Simulation summary

compound  space group  functional  result
K3AsTe4  Pnma  r2SCAN+rVV10  volume of the conventional unit cell 1231 Å³; number of formula units Z 4
LiCaTiH6  F-43m  DFT-PBE  unit cell volume (36 atoms) 415.8 Å³
Na2LaLuS4  C2/m  DFT-PBE  unit cell volume 383.6 Å³; number of formula units Z 2; volume per atom 23.98 Å³
Ag8Cd4Ge3IrTe12Se4  Cm  r2SCAN+rVV10  unit cell volume 1908 Å³; number of atoms in the cell 64